TlCuHfSe3 [Cmcm], Mg substituting for Cu, 1 in 6 by HSE => ΔE_sub -0.32 eV
PtCu4Au3 [I4/mmm] by r²SCAN => absorptive part ε_2 of the interband dielectric function averaged from 800 to 2500 nm 26